InGa intermetallic [#123] by PET-OMat-S (machine-learned potential) (remark: doubtful: it relaxed to a cell whose proportions differ from the given one's by over 8%) => unit cell volume 46.13 Å³, number of formula units Z 1
NiTi2O5 (nickel titanium oxide) [#63] by rigid-ion Morse (force field) (remark: doubtful: it relaxed to a cell whose proportions differ from the given one's by over 8%) => unit cell volume 369.6 Å³, number of atoms in the cell 32
Pd12Cu6Au [R-3] by r2SCAN => unit cell volume (hexagonal axes) 802.6 Å³, number of formula units Z 3, volume per atom 14.08 Å³
Te2O5 [#33] by HSE06 => unit cell volume 405.2 Å³, number of formula units Z 4, volume per atom 14.47 Å³
Pd3Sb2S6 [#164] by vdW-DF3-opt2 => unit cell volume (11 atoms) 226.8 Å³
Hg3SSe2 [Cc] by Stillinger-Weber (force field) => unit cell volume 650.2 Å³, number of formula units Z 4
SrAuSi3 (strontium gold silicide) [#107] by HSEsol => unit cell volume (Z = 2) 189.2 Å³, volume per atom 18.92 Å³
Rb2Be2Si2O7 [#34] by r2SCAN => unit cell volume 381.2 Å³, number of atoms in the cell 26